DFT results

Task: estimate the r²SCAN result for Zr3Co8Au (space group P3m1).
Answer: unit cell volume (12 atoms) 164.5 Å³

Task: estimate the MACE-MPA-0 (machine-learned potential) result for Ni2CoSi6 (space group I4/mmm, #139).
Answer: unit-cell volume 238.5 Å³ and number of formula units Z 2

Task: estimate the r2SCAN+rVV10 result for Ir2CsAs2 (space group I4/mmm, #139).
Answer: unit cell volume (Z = 2) 235.4 Å³

Task: estimate the GGA-PBEsol result for AuCuPdTi (space group I-4m2, #119).
Answer: volume of the conventional unit cell 115.9 Å³ and number of atoms in the cell 8

Task: estimate the PET-OMat-S (machine-learned potential) result for ZnGeAs2 (zinc germanium arsenide) (space group Pna21, #33).
Answer: cell volume V 376.9 Å³, number of atoms in the cell 16 and volume per atom 23.56 Å³

Task: estimate the r2SCAN+D3(BJ)-ATM+SOC result for InB3P2As2 (space group P3m1, #156).
Answer: unit cell volume 125.6 Å³ and number of atoms in the cell 8

Task: estimate the r²SCAN result for MgBO2F (space group P21/c).
Answer: conventional cell volume (20 atoms) 173.4 Å³

Task: estimate the WC result for RuNb3 (space group P4/mmm, #123).
Answer: cell volume V (4 atoms) 65.47 Å³

Task: estimate the GGA-PBEsol result for Ti2HfC3 (space group I4/mmm, #139).
Answer: conventional cell volume 129.2 Å³ and number of formula units Z 2

Q: What does r²SCAN give for Mo7Ni (space group P4/mmm, #123)?
A: The volume of the unit cell is 121.4 Å³, the number of formula units Z is 1 and the volume per atom is 15.17 Å³.

Q: What does GGA-PBEsol give for orthorhombic CsPbBr3 (space group Pnma)?
A: The cell volume V is 734.0 Å³, the number of formula units Z is 4 and the volume per atom is 36.70 Å³.

Q: What does PET-OMAD-S (machine-learned potential) give for PdSrO3 (space group C2/m, #12)?
A: The volume of the unit cell (Z = 4) is 267.1 Å³ and the volume per atom is 13.35 Å³.

Q: What does r2SCAN+rVV10 give for Cs3NdBi2Te6 (space group C2/m)?
A: The volume of the unit cell (24 atoms) is 978.0 Å³.

Q: What does GGA-PBEsol give for Sn2BaS5 (space group Pccn, #56)?
A: The conventional cell volume is 793.9 Å³ and the number of atoms in the cell is 32.

Task: estimate the HSE06+D3 result for Sn3Sc5 (space group P63/mcm, #193).
Answer: unit cell volume 353.0 Å³, number of atoms in the cell 16 and volume per atom 22.06 Å³

Task: estimate the GGA-PBEsol result for Ga2AlLi3O6 (space group C2/m, #12).
Answer: conventional cell volume 194.0 Å³, number of formula units Z 2 and volume per atom 8.084 Å³

Task: estimate the PBE+D3(BJ) result for Bi2Te2Se (space group R-3m, #166).
Answer: unit-cell volume (hexagonal axes, 15 atoms) 475.8 Å³

Q: What does HSE give for Li8SnO6 (octalithium stannate) (space group R-3, #148)?
A: The unit cell volume (hexagonal axes, Z = 3) is 388.8 Å³.

Q: What does HISS give for Sc3AgAu2Al3 (space group P31c)?
A: The unit cell volume is 331.7 Å³, the number of atoms in the cell is 18 and the volume per atom is 18.43 Å³.

Q: What does r²SCAN give for PbNi2Er2 (space group Cmmm, #65)?
A: The unit cell volume (Z = 2) is 200.8 Å³.

Q: What does GGA-PBEsol give for NaKSe (space group F-43m, #216)?
A: The cell volume (Z = 4) is 380.3 Å³.

Q: What does rev-vdW-DF2 give for HfSi4C4Sn (space group R3m)?
A: The conventional cell volume (hexagonal axes, Z = 3) is 394.7 Å³.

Q: What does MACE-MPA-0 (machine-learned potential) give for Cs2LiAgThO4 (space group Cm)?
A: The conventional cell volume is 365.5 Å³, the number of formula units Z is 2 and the volume per atom is 20.31 Å³.

Q: What does MACE-MPA-0 (machine-learned potential) give for SnGe2 (space group Imm2, #44)?
A: The unit cell volume (Z = 4) is 323.0 Å³.